{"formula": "Cs8HBr4Cl3", "sg": "R-3m, no. 166", "xc": "r2SCAN+rVV10", "E_hull [meV/atom]": 45, "cohesive energy [eV per atom]": 3.05, "ρ [g/cc]": 3.58}
{"formula": "SmCsSe2", "sg": "R-3m, no. 166", "xc": "r2SCAN+rVV10", "remark": "4f levels left out", "E_hull [meV/atom]": 0.0, "ρ [g/cc]": 5.52}
{"formula": "Pb(SH)2", "sg": "Pm", "xc": "r²SCAN", "E_hull [meV/atom]": 45, "cohesive energy [eV per atom]": 3.00, "ρ [g/cc]": 4.28, "ΔE_f with SOC [eV per atom]": -0.280}
{"formula": "SrSb2Se4", "sg": "Cmcm, no. 63", "xc": "r2SCAN+rVV10", "E_hull [meV/atom]": 62, "cohesive energy [eV per atom]": 3.46, "ρ [g/cc]": 5.52, "ΔE_f with SOC [eV per atom]": -0.828}